Computed values

| Crystal | Symmetry | Method | Remark | Result |
|---|---|---|---|---|
| P4/mbm Hf3Si2(110) on P42/nmc ZrO2(101), fit 3 | - | r²SCAN+rVV10 with HSE06 band edges | this method failed a lab check: a barrier's change between two metals on one substrate | n-SBH 0.953 eV; p-SBH 4.74 eV |
| Al5Y9S21 | R3 | r²SCAN shifted to the HSE06 gap | - | photon energy hν at the 1 per micron onset of direct absorption 3.77 eV; theoretical absorption onset energy minus bandgap 0.41 eV; photon energy hν at the 10 per micron onset of direct absorption 4.06 eV; direct absorption coefficient at 589 nm 0.00 per μm; ideal solar cell efficiency η (thickness L = 0.5 μm, direct absorption) 0.5 % |
| Zr5TiN6 | C2/m | DFT-r2SCAN | - | real part of the dielectric function at 633 nm -12; imaginary dielectric function ε2(633 nm) 2.6 |
| HfTiMnCo | P4mm | DFT-r2SCAN | - | theoretical energy gap 0.0 eV |
| WRhNiAg | P4mm | optPBE-vdW | doubtful: it includes the strain energy of another functional's geometry | ΔHf 0.3 eV/atom |
| Ni7Y3B2 | P63/mmc | DFT-r2SCAN | - | energy width ΔE of the hyperbolic window 0.00 eV; absorptive part ε2 of the interband dielectric function averaged from 800 to 2500 nm 45 |
| RhSi on top of InAlAs2(110) | - | DFT-r2SCAN | - | interface energy E_int 1.21 J/m2 |
| InCu6Ca12 | Im-3 | DFT-r2SCAN | - | zz component of the Ca electric-field-gradient tensor in its principal axis system 1.47 ×10²¹ V/m²; Ca quadrupolar asymmetry parameter ηQ 0.38; unsigned quadrupole coupling constant (QCC) of Ca 1.45 MHz; frequency of the uppermost Ca NQR line 0.306 MHz; zz component of the Cu electric-field-gradient tensor in its principal axis system 3.20 ×10²¹ V/m²; Cu quadrupolar asymmetry parameter ηQ 0.02 |
| Ti3MoZn2 | Cmmm | DFT-r2SCAN | - | length of lattice vector a 4.402 Å; lattice constant b 13.05 Å; length of lattice vector c 3.232 Å; density 6.623 g/cm3; mean NN distance 2.680 Å; average distance from Ti to its 14 nearest neighbors 2.901 Å |
| ReFeP | Pnma | DFT-r2SCAN | - | cell volume per atom 12 Å3/atom |
| GaZn5Y6 | Cmmm | DFT-r2SCAN | - | elastic stiffness C44 52.1 GPa; elastic stiffness C55 53.0 GPa; elastic stiffness C66 27.0 GPa |
| SnO2 | C2/m | PET-OMat-S (machine-learned potential) | - | min. optical phonon freq. at Γ (imag. as negative) 111.5 1/cm |